## MnGa2 in P-1
r2SCAN results
total spin moment: 0.00 μB per formula unit

## Al40O95Sc24Te in P1, no. 1
r2SCAN results
magnetic moment: 0.00 μB/formula unit

## FeNi4Pd2Pt in Pmmm, no. 47
r2SCAN results
remark: another spin order may be lower
magnetic moment: 7.38 μB/formula unit

## Bi2ClIO2 in P4mm, no. 99
r²SCAN+D4 results
total magnetic moment: 0.00 μB/formula unit

## CrCuO3SSr2 in P4/nmm, no. 129
r2SCAN results
remark: other calculations of this phase find no net moment
magnetic moment: 3.00 μB/formula unit

## barium oxide in Cmcm, no. 63
r2SCAN results
total spin moment: 0.00 μB/formula unit

## Ag2Gd in I4/mmm, no. 139
HSE06+D3 results
remark: in its own antiferromagnetic order
total spin moment per formula unit: 0.00 μB

## Sn2ZrRuO6 in R3m
r2SCAN results
remark: another spin order may be lower
net magnetic moment per formula unit: 2.0 μB